1. IrPd2Zn8 in Immm: DFT (r2SCAN) width of hyperbolic range 0.00 eV, mean interband ε2 from 800 to 2500 nm 29